Calculated properties

## PbGaMg$_{4}$ [R$\bar{3}$m, #166]
DFT-PBEsol results
unit cell volume (hexagonal axes): 438.7 Å³
number of formula units Z: 3

## SrAs$_{2}$SeS$_{3}$ [P1, #1]
DFT-HSE06 results
unit cell volume: 197.0 Å³
number of atoms in the cell: 7